Computed values

We ran r2SCAN+rVV10 on In2AlSb3 (I-4m2) and found that its cell volume V is 392.3 Å³, its number of formula units Z is 2 and its volume per atom is 32.69 Å³.

When V₆SiAs (Pm3̄) is calculated with r2SCAN-L, the cell volume V (Z = 1) is 104.2 Å³.

When Pd3In (P63/mmc) is calculated with PET-MAD-S 1.6 (machine-learned potential), the cell volume V is 128.1 Å³ and the number of formula units Z is 2.

We ran DFT-PBEsol on SrLa₂S₂F₄ (I4/mmm) and found that its cell volume V (Z = 2) is 316.0 Å³ and its volume per atom is 17.56 Å³.

When La₂RuAl (P6₃cm) is calculated with DFT-r2SCAN, the cell volume V (24 atoms) is 587.0 Å³.

When Mg₂Pt₂GeSi (P2₁/m) is calculated with DFT-r2SCAN, the cell volume V (24 atoms) is 396.2 Å³.

We ran GFN1-xTB (tight binding) on GaAlAs₂ (Cm) and found that its cell volume V is 364.8 Å³ and its number of formula units Z is 4.

We ran HSE06+D3 on CaBeP₂Te₃Se₃ (P1) and found that its cell volume V (Z = 1) is 290.8 Å³ and its volume per atom is 29.08 Å³.

We ran DFT-r2SCAN on Fe2Co3Ge (Immm) and found that its cell volume V is 278.2 Å³ and its number of atoms in the cell is 24.

When NbAu (Cmme) is calculated with DFT-r2SCAN, the cell volume V (Z = 4) is 141.3 Å³ and the volume per atom is 17.66 Å³.

We ran DFT-PBE on LaRuFe2O6 (R3) (remark: doubtful) and found that its cell volume V (hexagonal axes, Z = 3) is 353.2 Å³.

We ran DFT-r2SCAN on V₃PdCu (I4mm) and found that its cell volume V is 131.8 Å³, its number of atoms in the cell is 10 and its volume per atom is 13.18 Å³.

When In₂SbGa₆Al₃P₁₂ (C2) is calculated with GFN1-xTB (tight binding), the cell volume V is 1096 Å³ and the number of formula units Z is 2.

We ran GFN1-xTB (tight binding) on Ga3Al2P3As2 (R3m) and found that its cell volume V (hexagonal axes) is 671.3 Å³, its number of formula units Z is 3 and its volume per atom is 22.38 Å³.

When body-centered cubic argon is calculated with r2SCAN+D3(BJ) (remark: doubtful: two programs disagree under rVV10), the cell volume V (2 atoms) is 76.16 Å³.

We ran DFT-r2SCAN on LiMn₂BO₄ (Pc) and found that its cell volume V (16 atoms) is 157.3 Å³.